First-principles data

| crystal | space group | theory | r²SCAN-calculated harmonic lattice heat capacity Cv at 298 K [J/(mol K)] |
|---|---|---|---|
| Ag2CaO4 | I41/a, no. 88 | r²SCAN, harmonic, at constant volume | 137.9 |
| O25P12 | P21/m, no. 11 | r²SCAN+rVV10, harmonic, at constant volume | 566 |